DFT results

PBEsol gives MnRh<sub>2</sub>Ti in Fm-3m a magnetic moment of 4.78 μB per formula unit.
r2SCAN gives MoPtGa<sub>3</sub>Al<sub>3</sub> in Cmmm a magnetic moment of 0.00 μB per formula unit.
rev-vdW-DF2 gives Nb<sub>3</sub>Mo<sub>4</sub>Pd in Im-3m a magnetic moment of 0.00 μB per formula unit.
PBE gives LaNi<sub>2</sub>As<sub>2</sub> in P4/nmm a magnetic moment of 0.00 μB per formula unit.
r2SCAN predicts that epsilon-Fe<sub>3</sub>Ge has a magnetic moment of 7.6 μB per formula unit.
r2SCAN gives CaCd3Zn4Al4As4S8 in R3m a magnetic moment of 0.00 μB per formula unit.
r2SCAN predicts that Cs2Rb8Cr11Te16 in Cm (remark: the magnetic order is undecided) has a magnetic moment of 4.00 μB per formula unit.
r2SCAN+U predicts that CuBeO<sub>2</sub> in P4<sub>1</sub>2<sub>1</sub>2 has a magnetic moment of 1.0 μB per formula unit.